First-principles data

LiAcPt2Ge2 (P-3m1, No. 164)
functional: r²SCAN
L*: 77
colour parameter a*: 1
b* (CIELAB color): 15
C* (CIELAB color): 15